Computed values

[PET-OMAD-S+D3(BJ) (machine-learned potential)] MgHgO2 (R-3m): unit-cell volume (hexagonal axes) = 154.6 Å³, number of formula units Z = 3
[r2SCAN] rhombohedral Al6Ca2SrBa6O18 (R-3m, no. 166): conventional cell volume (hexagonal axes) = 1580 Å³, number of atoms in the cell = 99
[r2SCAN+rVV10] trigonal Ca2Na2K5Te3 (P-3m1, no. 164): volume of the conventional unit cell = 583.1 Å³, number of atoms in the cell = 12
[HSE06] tetragonal Ta2CaNa2O7 (I4/mmm, no. 139): cell volume V = 314.9 Å³, number of atoms in the cell = 24